First-principles data

## amorphous Hf21.3Si7.3Zr4.7O66.7
r2SCAN+rVV10 results
remark: a learned potential made the glass
density: 7.30 g/cm³

## CsNaTe (space group P4/nmm), Ba_Cs defect, under the most favorable growth conditions for the defect
r2SCAN+rVV10 with HSE06 band edges results
formation energy with Fermi level at valence band top (charge +1): -1.67 eV
formation energy with Fermi level at valence band top (charge 0): 1.17 eV

## strontium yttrate (SrY2O4) (space group Fd-3m), V_Y defect
r2SCAN with HSE06 band edges results
emission width at 300 K (electron capture at charge -2): 0.62 eV

## Tl4YNp3S8 (space group R-3m)
r2SCAN+rVV10 results
volume: 26.8 Å³ per atom

## La3CuSn2 (space group Pnma)
DFT-r2SCAN results
sizes of spin moments (with spin-orbit coupling, La): 0.21 μB
net spin moment (with spin-orbit coupling): 1.92 μB per formula unit

## Fe5SiB2 (0 0 1) surface (space group I4/mcm), terminated by a half-occupied layer of Si, with 2 Fe beneath
DFT-r2SCAN results
outer atoms move out from slab middle (Si): -0.02 Å

## ZnAlPSe (space group R3m), Fe_Zn defect
DFT-HSE06 results
transition level above valence band (+1/0): 0.26 eV
transition level below conduction band (+1/0): 2.65 eV
transition level above valence band (0/-1): 2.53 eV
transition level below conduction band (0/-1): 0.38 eV

## Cs3K3MnCl8 (space group R-3m)
r2SCAN+U+rVV10 results
mean electron mass: 0.52 electron masses

## Al3BC3 (space group P63cm), Si on Al's site, site 2a at 0 0 0, in the growth that favours it most
r2SCAN with HSE06 band edges results
formation energy with Fermi level in mid gap: 0.64 eV

## Fe2Pd3Pt3 (space group Fmmm)
DFT-r2SCAN results
net moment: 0.00 μB per atom

## indium monobismuthide (InBi) (space group P4/mmm)
DFT-PBEsol results
density: 9.39 g/cm³
energy above competing phases: 37 meV/atom
states at Fermi level: 0.55 per eV per atom

## Y2Au3Ga5 (space group P-4m2)
DFT-r2SCAN results
computed band gap with spin-orbit coupling: 0.00 eV

## HfZrSi (space group P4/nmm), lattice parameters set to HfTiSi values
DFT-PBEsol results
lowest optical phonon at the zone centre (negative if imaginary): 104.8 cm⁻¹

## wurtzite InN (space group P63mc), electrons
r2SCAN+SOC results
remark: The undoped crystal's own electrons and holes change the coefficient by 10 μV/K or more up to 10¹⁸ per cm³ at 600 K and up to 10¹⁹ at 900 K, and the second set's often at heavier doping and lower temperature too. Those values hang on the gap, and on giving electrons and holes the same relaxation time. r2SCAN usually makes a gap too narrow. HSE06 gives these bands a gap of 0.68 eV
Seebeck coefficient at 900 K (doping 1e+18 per cm³): -85 μV/K
Seebeck coefficient at 900 K (doping 1e+19 per cm³): -92 μV/K

## YMg30CoO32 (space group P4/mmm)
r2SCAN+U results
energy of formation: -2.98 eV per atom

## IrPdSb6 (space group C2/m)
r2SCAN+rVV10 results
field gradient Vzz (Pd): -1.45 ×10²¹ V/m²
field gradient's asymmetry (Pd): 0.50
quadrupole coupling size (Pd): 23.1 MHz
highest NQR line (Pd): 6.64 MHz